* Zr6CN5 in P-31m: r²SCAN cell volume V (12 atoms) 146.8 Å³
* LuNaS2 in R-3m: HSE unit cell volume (hexagonal axes, Z = 3) 262.0 Å³
* InAlSb2 in R3m: DFT-LDA cell volume (hexagonal axes) 373.8 Å³, number of formula units Z 3
* InAlTe2 in Cm: PET-OMat-S (machine-learned potential) unit cell volume 534.8 Å³, number of formula units Z 4, volume per atom 33.42 Å³
* CuCo in P-6m2: PET-OMat-S (machine-learned potential) unit cell volume 22.69 Å³, number of formula units Z 1, volume per atom 11.35 Å³
* VNb2TaO10 in Pm: GGA-PBE cell volume (14 atoms) 193.3 Å³
* ordered Ta1.5Nb0.5Ga in Amm2: PET-OMAD-S (machine-learned potential) volume of the conventional unit cell (12 atoms) 202.0 Å³, volume per atom 16.83 Å³
* In2AgNi2 in P3m1: GGA-PBEsol volume of the unit cell (Z = 1) 83.14 Å³
* SrNb2V2O11 in Cm: r²SCAN conventional cell volume 474.6 Å³, number of formula units Z 2
* V3ZrO9 in C2/c: r²SCAN unit cell volume 883.5 Å³, number of atoms in the cell 52, volume per atom 16.99 Å³
* Mn2Ag14O9 in P3: PBE+U unit-cell volume (25 atoms) 409.2 Å³
* FeRuPt2 in P4/mmm: HSE (remark: doubtful) unit cell volume 56.87 Å³, number of formula units Z 1
* GaO2H2F in P2_12_12_1: vdW-DF3-opt2 unit cell volume (Z = 4) 196.3 Å³, volume per atom 8.180 Å³
* ScNaSbBr7 in P-1: r2SCAN+rVV10 unit cell volume 644.6 Å³, number of formula units Z 2
* Ni2CoMn in I4/mmm: PET-OMat-S (machine-learned potential) unit cell volume (Z = 2) 90.38 Å³
* Co2IrMo in P4/mmm: GGA-PBEsol unit cell volume 49.07 Å³, number of formula units Z 1
* LaSrRbBr6 in P-31c: r2SCAN+rVV10 volume of the unit cell 730.1 Å³, number of formula units Z 2, volume per atom 40.56 Å³
* Cu2ScGaS4 in I-4: WC unit cell volume (16 atoms) 313.0 Å³, volume per atom 19.56 Å³
* MoSeTe in P3m1: rev-vdW-DF2 volume of the unit cell (Z = 4) 274.0 Å³
* VNbO5 in P2_1/m: r2SCAN+D3(BJ)-ATM cell volume V 169.4 Å³, number of formula units Z 2
* Rh6AsP2 in I4/mmm: r²SCAN volume of the conventional unit cell 259.2 Å³, number of formula units Z 2
* cubic spinel In2CdO4: r²SCAN cell volume V (Z = 8) 779.0 Å³, volume per atom 13.91 Å³
* In4S3 in Pnma: r²SCAN unit cell volume (Z = 4) 801.4 Å³
* CdSnSeTe in R3m: rev-vdW-DF2 conventional cell volume (hexagonal axes, 12 atoms) 331.6 Å³
* GaCuP2S6 in P-31c: r2SCAN+rVV10 unit cell volume (20 atoms) 385.8 Å³, volume per atom 19.29 Å³
* BiRbO2 in R-3m: PBE+D3(BJ) volume of the conventional unit cell (hexagonal axes, 12 atoms) 227.6 Å³
* AgCu2Sn in F-43m: DFT-LDA unit cell volume 242.5 Å³, number of formula units Z 4
* CoNa2O3 in C2/m: r2SCAN+U conventional cell volume (24 atoms) 241.2 Å³, volume per atom 10.05 Å³
* NbTaC in P3m1: GGA-PBE unit-cell volume (Z = 1) 42.16 Å³
* BiCaF7 in Imma: HSE cell volume V 820.4 Å³, number of atoms in the cell 36, volume per atom 22.79 Å³
* Ru2MgO5 in Cmcm: r²SCAN unit cell volume (32 atoms) 379.5 Å³, volume per atom 11.86 Å³
* SnRaLiNaS4 in I-4: PET-MAD-S 1.6 (machine-learned potential) unit cell volume 422.6 Å³, number of formula units Z 2